{"compound": "cubic BaSe(100) deposited on cubic Na2Se(110), coincidence cell 2", "method": "r2SCAN+rVV10", "work of interfacial separation [J/m^2]": 0.368, "shortest film–substrate distance [Å]": 2.89, "dipole potential step across the interface [eV]": -0.168}
{"compound": "Ni(001) on BaO(110) (rock salt structure)", "method": "r2SCAN+rVV10", "remark": "this method failed a lab check: a work of adhesion's change between two substrates", "work of separation (WoS) [J/m^2]": 1.53, "W_ad (capped at 2γ_metal) [J/m^2]": 1.53, "equilibrium contact angle [degrees]": 118}
{"compound": "cubic InTe(100) deposited on tetragonal CuMnAs(001)", "method": "r2SCAN+rVV10", "work of interfacial separation [J/m^2]": 1.44, "shortest film–substrate distance [Å]": 2.61, "V_CPD [eV]": -0.38}
{"compound": "tetragonal Ti5Si4(001) deposited on hexagonal Ru(0001)", "method": "r2SCAN+rVV10", "work of interfacial separation [J/m^2]": 4.23, "shortest film–substrate distance [Å]": 2.20, "V_CPD [eV]": -1.48}
{"compound": "C2/m As2Te3(001) on R-3m SnSb2Te4(0001)", "method": "r2SCAN+rVV10", "work of interfacial separation [J/m^2]": 0.31, "shortest film–substrate distance [Å]": 3.35, "dipole potential step across the interface [eV]": 0.08}
{"compound": "cubic PdAs2(100) deposited on tetragonal AgGaSe2(101)", "method": "r2SCAN+rVV10", "remark": "this method failed a lab check: work of separation", "work of interfacial separation [J/m^2]": 0.80}
{"compound": "P63/mmc C(0001) on R-3 NaBiO3(0001)", "method": "r2SCAN+rVV10", "remark": "this method failed a lab check: work of separation", "work of interfacial separation [J/m^2]": 0.326}
{"compound": "cubic Ti3AlN(100) deposited on cubic MgO(100)", "method": "r2SCAN+rVV10", "remark": "this method failed a lab check: work of separation", "work of interfacial separation [J/m^2]": 2.36}
{"compound": "hexagonal Sm(0001) deposited on tetragonal CuAl2(110)", "method": "r2SCAN+rVV10", "work of interfacial separation [J/m^2]": 2.68, "shortest film–substrate distance [Å]": 2.83, "V_CPD [eV]": -1.10}
{"compound": "hexagonal Ru(0001) deposited on hexagonal BaAg5(0001)", "method": "r2SCAN+rVV10", "work of interfacial separation [J/m^2]": 2.72, "shortest film–substrate distance [Å]": 2.64, "V_CPD [eV]": 0.830}
{"compound": "cubic Fe(100) deposited on cubic Au(100), coincidence cell 2", "method": "r2SCAN+rVV10", "work of interfacial separation [J/m^2]": 3.94, "shortest film–substrate distance [Å]": 2.70, "V_CPD [eV]": -1.33}
{"compound": "tetragonal HgCdTe2(100) [zincblende (110)] deposited on orthorhombic Sr2Nb2O7(010)", "method": "r2SCAN+rVV10", "work of interfacial separation [J/m^2]": 0.227, "shortest film–substrate distance [Å]": 3.13, "dipole potential step across the interface [eV]": -0.242}
{"compound": "cubic ScPt3(100) deposited on cubic Cu(100)", "method": "r2SCAN+rVV10", "work of interfacial separation [J/m^2]": 3.57, "shortest film–substrate distance [Å]": 2.44, "V_CPD [eV]": 0.684}
{"compound": "Fm-3m InTe(110) on Pmmm KAuO2(010), fit 2", "method": "r2SCAN+rVV10", "remark": "this method failed a lab check: work of separation", "work of interfacial separation [J/m^2]": 0.215}
{"compound": "F-43m CdS(110) on Cmc21 BaZnF4(010)", "method": "r2SCAN+rVV10", "work of interfacial separation [J/m^2]": 0.683, "shortest film–substrate distance [Å]": 2.37, "dipole potential step across the interface [eV]": 0.977}
{"compound": "orthorhombic InVO4(011) deposited on tetragonal ZnSiAs2(100)", "method": "r2SCAN+rVV10", "work of interfacial separation [J/m^2]": 0.85, "shortest film–substrate distance [Å]": 1.68, "dipole potential step across the interface [eV]": 0.12}
{"compound": "Au(001) on an antifluorite-structured Li2O(111) substrate", "method": "r2SCAN+rVV10", "remark": "this method failed a lab check: a work of adhesion's change between two substrates", "work of separation (WoS) [J/m^2]": 0.79, "W_ad (capped at 2γ_metal) [J/m^2]": 0.79, "equilibrium contact angle [degrees]": 116}
{"compound": "cubic HfMo2(111) deposited on tetragonal WSi2(110)", "method": "r2SCAN+rVV10", "work of interfacial separation [J/m^2]": 4.85, "shortest film–substrate distance [Å]": 2.59, "V_CPD [eV]": 0.55}
{"compound": "W(110) on a Si-terminated caesium chloride-structured RuSi(111) substrate", "method": "r2SCAN+rVV10", "work of separation (WoS) [J/m^2]": 4.27, "W_ad (capped at 2γ_metal) [J/m^2]": 4.27, "equilibrium contact angle [degrees]": 85, "interlayer distance at the interface [Å]": 1.88}
{"compound": "tetragonal PdSe(100) deposited on tetragonal LaOF(101)", "method": "r2SCAN+rVV10", "work of interfacial separation [J/m^2]": 0.76, "shortest film–substrate distance [Å]": 2.10, "dipole potential step across the interface [eV]": 0.80}
{"compound": "TiN(001) on B-ended AlB2(10−14) (aluminium diboride structure)", "method": "r2SCAN+rVV10", "remark": "this method failed its lab check", "work of separation (WoS) [J/m^2]": 1.69, "W_ad (capped at 2γ_metal) [J/m^2]": 1.69, "equilibrium contact angle [degrees]": 93}
{"compound": "cubic ScPtSb(110) deposited on tetragonal GeO2(110)", "method": "r2SCAN+rVV10", "work of interfacial separation [J/m^2]": 1.74, "shortest film–substrate distance [Å]": 2.03, "dipole potential step across the interface [eV]": -1.47}
{"compound": "tetragonal In(101) deposited on cubic Co2MnSi(111)", "method": "r2SCAN+rVV10", "work of interfacial separation [J/m^2]": 2.83, "shortest film–substrate distance [Å]": 2.52, "V_CPD [eV]": -0.00986}
{"compound": "W(110) on a rock salt-structured MgO(001) substrate", "method": "r2SCAN+rVV10", "remark": "this method failed a lab check: a work of adhesion's change between two substrates", "work of separation (WoS) [J/m^2]": 0.890, "W_ad (capped at 2γ_metal) [J/m^2]": 0.893, "equilibrium contact angle [degrees]": 140}